## Ba<sub>2</sub>Ag<sub>3</sub>Ga (Imm2)
DFT-r2SCAN results
volume of the unit cell: 356.0 Å³
number of formula units Z: 2
volume per atom: 29.67 Å³

## WMo<sub>2</sub> (Fmmm)
DFT-PBEsol results
cell volume V: 185.9 Å³
number of formula units Z: 4
volume per atom: 15.49 Å³

## Zr2SnO5 (P21/c)
DFT-r2SCAN results
unit cell volume (Z = 4): 476.2 Å³
volume per atom: 14.88 Å³

## D024 ZrPd<sub>3</sub> (P6<sub>3</sub>/mmc)
DFT-r2SCAN results
cell volume V: 256.0 Å³
number of atoms in the cell: 16
volume per atom: 16.00 Å³

## AgCu<sub>7</sub> (P-6m2)
DFT-r2SCAN results
conventional cell volume: 108.0 Å³
number of formula units Z: 1
volume per atom: 13.50 Å³

## Fr<sub>2</sub>ZnCdSbAs (Cm)
PET-MAD-S 1.6 (machine-learned potential) results
volume of the unit cell: 892.1 Å³
number of formula units Z: 4
volume per atom: 37.17 Å³

## Cr<sub>2</sub>Ru (Fd-3m)
CHGNet 0.3.0 (machine-learned potential) results
volume of the conventional unit cell: 295.4 Å³
number of atoms in the cell: 24

## Ca<sub>2</sub>TaCo<sub>4</sub>Si<sub>3</sub> (P-4m2)
DFT-PBEsol results
unit cell volume (10 atoms): 150.8 Å³